Simulation summary

r2SCAN gives K3B6O10Cl in R3m (at 300 K) a frequency ω at which the normalized cumulative κL reaches 50% of 67 cm⁻¹ and a frequency ω at which the normalized cumulative κL reaches 90% of 548 cm⁻¹.
r2SCAN predicts that CaB₆O₁₀ in No. 14 (at 300 K) has a frequency ω at which the normalized cumulative κL reaches 50% of 62 cm⁻¹ and a frequency ω at which the normalized cumulative κL reaches 90% of 536 cm⁻¹.